First-principles data

Crystal & Method & Shear modulus [GPa] & Elastic modulus (E) [GPa] \\
\hline
kesterite Ag2ZnSiSe4 & DFT-r2SCAN & 15 & 42 \\